First-principles data

| Formula | Symmetry | Functional | Result |
|---|---|---|---|
| SnZrSr$_{2}$O$_{6}$ | P4/mmm | AM05 | unit cell volume 139.4 Å³; number of atoms in the cell 10 |
| HfNb2Mo5 | I4/mmm | r2SCAN+SOC | volume of the unit cell 266.6 Å³; number of formula units Z 2 |
| zinc blende ZnS | - | Stillinger-Weber (force field) | unit cell volume (8 atoms) 158.0 Å³ |
| La$_{2}$NS | R-3m | r2SCAN meta-GGA | unit cell volume (hexagonal axes) 262.2 Å³; number of atoms in the cell 12 |
| 1T-tin(IV) selenide | P-3m1 | CHGNet 0.3.0+D3(BJ) (machine-learned potential) | unit cell volume (Z = 1) 73.82 Å³; volume per atom 24.61 Å³ |
| Nb$_{3}$TiZr$_{4}$Ge$_{4}$ | I-42m | DFT (PBEsol) | cell volume V 432.9 Å³; number of atoms in the cell 24; volume per atom 18.04 Å³ |
| CdKFBrCl | Cm | DFT (PBEsol) | unit cell volume 1035 Å³; number of formula units Z 8 |
| Bi$_{3}$O | P6$_{3}$/mcm | HSE06 hybrid DFT | unit-cell volume (Z = 2) 186.9 Å³ |
| Mg3Cu2In | P4/mmm | DFT-LDA | unit cell volume (6 atoms) 101.1 Å³ |
| MgSrTl$_{2}$F$_{6}$ | C2/m | r2SCAN meta-GGA | unit cell volume 330.2 Å³; number of formula units Z 2; volume per atom 16.51 Å³ |
| AlIn$_{6}$P$_{5}$Sb$_{2}$ | R3m | GFN1-xTB (tight binding) | unit-cell volume (hexagonal axes) 1136 Å³; number of formula units Z 3; volume per atom 27.04 Å³ |
| SnHfSi$_{2}$O$_{8}$ | Cmm2 | DFT (PBE) | unit cell volume (24 atoms) 246.0 Å³ |